First-principles data

r2SCAN+rVV10 run on La4As2S9 (Pbcn, no. 60) finished: heat of formation = -1.8 eV per atom
HSE06+D3 run on InScSe2 (R-3m, no. 166) finished: calculated smallest valence-to-conduction band separation at the same k-point = 1.40 eV, calculated E_g (with SOC) = 0.31 eV, theoretical density = 5.48 g/cm3, E_hull (compound itself excluded from the hull) = 37 meV/atom
r²SCAN run on LaOH (R-3m, no. 166) finished: lowest optical-branch frequency at the BZ center (negative for an imaginary mode) = 98.28 cm^-1, one-third of the trace of the high-frequency dielectric tensor = 4.374, n_∞ (orientational average) = 2.091, signed birefringence (n_ε − n_ω) = -0.024
r2SCAN+U run on CoMgF6 (R-3, no. 148) finished: E_above_hull = 0.0 meV/atom, theoretical density = 3.66 g/cm3
r2SCAN+U run on Fe8CoZn3O16 (P-4m2, no. 115) finished: average electron effective mass = 2.40 mₑ
r2SCAN+rVV10 run on U2ScRb3S6 (C2/m, no. 12) finished: intraband plasma frequency = 0.48 eV, rms band velocity at the Fermi level = 1.87 ×10⁵ m/s, ρ·λ = 506 ×10⁻¹⁶ Ω m², lowest free-carrier plasma energy = 0.25 eV, largest principal value of ω_p = 0.56 eV, ρλ along the most favorable axis = 369 ×10⁻¹⁶ Ω m²
r2SCAN+rVV10 run on La4BCl4 (C2/m, no. 12) finished: La 5d PDOS at E_F (states/eV/La atom) = 0.74, La 4f PDOS at E_F (states/eV/La atom) = 0.089, B 2p PDOS at E_F (states/eV/B atom) = 0.16, Cl 3p PDOS at E_F (states/eV/Cl atom) = 0.038
r²SCAN run on InPt12Hf3 (P4/mmm, no. 123) finished: optical absorption per unit volume of a small spherical particle in water between 400 and 700 nm = 8.2 μm²/μm³, optical absorption per unit volume of a small spherical particle in water between 700 and 1350 nm = 2.0 μm²/μm³
r²SCAN run on TiPrGe (P4/nmm, no. 129) finished: Pr 5d PDOS at E_F (states/eV/Pr atom) = 0.56, Ti 3d PDOS at E_F (states/eV/Ti atom) = 0.70, Ge 4s PDOS at E_F (states/eV/Ge atom) = 0.007, Ge 4p PDOS at E_F (states/eV/Ge atom) = 0.11
r2SCAN + spin-orbit coupling run on NdTlS2 (R-3m, no. 166), p-type carriers finished: largest ratio of power factor to scattering time at room temperature = 2.6 ×10¹⁰ W/(m K² s), largest ratio of power factor to scattering time at 600 K = 7.3 ×10¹⁰ W/(m K² s), largest ratio of power factor to scattering time at 900 K = 21 ×10¹⁰ W/(m K² s)
rVV10 run on Mn2CaO8 (P-3m1, no. 164) finished: calculated lowest direct band-gap energy E_dir = 1.560 eV
r2SCAN+rVV10 run on non-crystalline Ta0.74Si0.18Ge0.08Ox (remark: a learned potential made the glass) finished: minimum thermal conductivity at room temperature (Cahill-Pohl model) = 0.76 W/m-K, high-temperature amorphous limit of thermal conductivity (Cahill–Pohl) = 0.82 W/m-K, longitudinal sound velocity v_l = 4.05 km s⁻¹, transverse speed of sound = 2.33 km s⁻¹
r2SCAN+rVV10 run on Fm-3m Pd (111) on a Pnma ScAlO3 (100) substrate (remark: this method failed a lab check: work of separation) finished: ideal work of separation (W_sep) = 1.48 J m⁻²
r2SCAN + spin-orbit coupling run on K2GeAs2 (Ibam, no. 72), n-type conduction (remark: The undoped crystal's own electrons and holes change the coefficient by 10 μV/K or more up to 10¹⁸ per cm³ at 900 K, and the second set's often at heavier doping and lower temperature too. Those values hang on the gap, and on giving electrons and holes the same relaxation time. r2SCAN usually makes a gap too narrow. HSE06 gives these bands a gap of 1.58 eV) finished: Seebeck coefficient α for a doping density of 1e+18/cm³ at 600 K = -699 μV K⁻¹, Seebeck coefficient α for a doping density of 1e+19/cm³ at 600 K = -501 μV K⁻¹, Seebeck coefficient α for a doping density of 1e+20/cm³ at 600 K = -307 μV K⁻¹, Seebeck coefficient α for a doping density of 1e+21/cm³ at 600 K = -136 μV K⁻¹
r²SCAN run on Y2PtSn4 (Amm2) finished: CIELAB lightness = 79, a* value = 0.00, b* coordinate in CIELAB colour space = 1, CIELAB chroma = 1
HSE06+D3 run on CaCuP2O7 (P21/c) finished: calculated smallest valence-to-conduction band separation at the same k-point = 4.29 eV
r2SCAN+D3(BJ)-ATM run on ordered SrHf0.5Ti0.5O3 (C2/m, no. 12), In-on-Ti substitution, sublattice concentration 1/4 finished: ΔE_sub = 7.5 eV
r²SCAN run on CuCoLaGe2 (I-4m2, no. 119) finished: magnetization = 0.23 T, spin polarization of the density of states at the Fermi level = -1 %
r2SCAN+rVV10 run on AuCsPSeS2 (C2/m, no. 12), temp. 300 K finished: a-axis κ_ph within one 100 nm crystallite = 0.76 W/m-K, intragrain lattice thermal conductivity along b for a grain size of 100 nm = 0.70 W/m-K, c-axis κ_ph within one 100 nm crystallite = 1.4 W/m-K
r²SCAN run on SnPt2Sr2 (Immm, no. 71), recoil-free γ-ray resonance absorption by tin-119 finished: Sn isomer shift relative to CaSnO3 or SnO2 = 1.71 mm/s, Sn quadrupole splitting = -0.30 mm/s, V_zz at the Sn nucleus = 3.67 ×10²¹ V/m², asymmetry parameter of the electric field gradient at Sn = 0.06
r²SCAN run on SnPt6Ni5 (Immm, no. 71) finished: abs(m_spin) on Pt (SOC) = 0.27 μB, total m_s (with SOC) = 5.73 μB per formula unit
r²SCAN run on Sn2Ti3ScN2 (P3m1, no. 156) finished: intraband plasma frequency = 4.20 eV, rms band velocity at the Fermi level = 4.28 ×10⁵ m/s, ρ·λ = 13.3 ×10⁻¹⁶ Ω m², lowest free-carrier plasma energy = 1.93 eV, largest principal value of ω_p = 4.96 eV, ρλ along the most favorable axis = 9.60 ×10⁻¹⁶ Ω m²
r2SCAN+rVV10 run on non-crystalline Si0.75N0.25:H (40 at.% H, mass density 2.065 g cm⁻³) (remark: a learned potential made the glass) finished: minimum thermal conductivity at room temperature (Cahill-Pohl model) = 1.2 W/m-K, high-temperature amorphous limit of thermal conductivity (Cahill–Pohl) = 1.5 W/m-K, longitudinal sound velocity v_l = 6.76 km s⁻¹, transverse speed of sound = 3.81 km s⁻¹
OFR2 run on AlCr4 (I4/m, no. 87) finished: calculated E_gap = 0.0 eV
HSE06 run on 4H-SiC, Al–C complex (Al_Si–C_i) finished: complex binding energy for Al_Si[0] + C_i[+2] + h⁺ -> (Al_Si-C_i)[+3] (> 0 is attractive) = 1.49 eV, complex binding energy for Al_Si[−1] + C_i[+2] -> (Al_Si-C_i)[+1] (> 0 is attractive) = 1.39 eV, complex binding energy for Al_Si[−1] + C_i[+1] -> (Al_Si-C_i)[0] (> 0 is attractive) = 0.88 eV, complex binding energy for Al_Si[−1] + C_i[0] -> (Al_Si-C_i)[−1] (> 0 is attractive) = 0.41 eV, complex binding energy for Al_Si[−1] + C_i[−1] -> (Al_Si-C_i)[−2] (> 0 is attractive) = -0.17 eV
r2SCAN+rVV10 run on C16H13BrO (P-1) finished: average Bader volume of C = 10.4 Å3, average Bader volume of H = 6.5 Å3, average Bader volume of O = 18.7 Å3, average Bader volume of Br = 37.3 Å3
r²SCAN run on AuMg4Ba2Ge3 (P-4m2, no. 115) finished: optical absorption per unit volume of a small spherical particle in water between 400 and 700 nm = 13 μm²/μm³, optical absorption per unit volume of a small spherical particle in water between 700 and 1350 nm = 8.1 μm²/μm³
HSE06 run on BaB2Se4 (Cccm, no. 66), Se interstitial finished: (+2/0) level relative to the valence band maximum = 0.45 eV, (+2/0) level's depth below the conduction band minimum = 2.09 eV, (0/−1) level relative to the valence band maximum = 2.45 eV, (0/−1) level's depth below the conduction band minimum = 0.08 eV
r²SCAN run on NiFe8Y3 (R-3m, no. 166) finished: Fe–Fe nearest-neighbor distance = 2.47 Å, minimum Fe–Ni interatomic distance = 2.58 Å, minimum Y–Fe interatomic distance = 2.97 Å
HSE06 run on Ag3Y2SbSe6 (C2/m, no. 12) finished: calculated E_gap = 1.1 eV
r²SCAN run on NbSrF7 (P2_1/m, no. 11) finished: elastic stiffness C46 = -4.6 GPa
r2SCAN+rVV10 shifted to the HSE06 gap run on C6H4ClN3O4 (P2_1, no. 4) finished: refractive index at 589 nm for light polarized along b = 1.73, refractive index at 22° from [001] at a wavelength of 589 nm = 2.22, refractive index at 589 nm in a direction 26° from the a axis = 2.39